First-principles data

DFT (r2SCAN) predicts that Rh2InGa (P4/mmm) has a plasma frequency ωp of 4.83 eV, a root mean square (RMS) electron velocity on the Fermi surface of 6.45 ×10⁵ m/s, a product of electrical resistivity ρ and carrier mean free path λ of 15.1 ×10⁻¹⁶ Ω m², an ωp,min of 4.39 eV, a ħω_p (max) of 5.59 eV and a product of resistivity and electron mean free path along the most favourable axis of 10.1 ×10⁻¹⁶ Ω m².
hybrid DFT (HSE06) predicts that Sc2Co2Ge (C2/c) has a calculated band-gap energy of 0.00 eV.